Calculated properties

Crystal & Symmetry & Functional & Remark & Result \\
\hline
CsBeAsO4 & Pna21 & r2SCAN & - & 2p-projected electron count per O site in the occupied bands 5.0; centroid of the occupied O 2p PDOS (E_VBM = 0) -2.13 eV \\
NbB2 deposited on InGaP2(001) & - & r2SCAN with HSE06 band edges & this method failed a lab check: a barrier's change between two contacts on one III–V crystal; this method failed a lab check: a barrier's change between two nitrides or other such compounds on Si or Ge & n-type barrier height 0.82 eV; p-type barrier height 0.92 eV \\